Calculated properties

At the HSE06+D3 level, chalcopyrite copper aluminum ditelluride shows a HSE06 bulk modulus of 61 GPa, a modulus of rigidity from HSE06 of 26 GPa, an E (HSE06) of 69 GPa, a Debye sound velocity v_D of 2.461 km s⁻¹ and a smallest directional shear modulus of 16.3 GPa.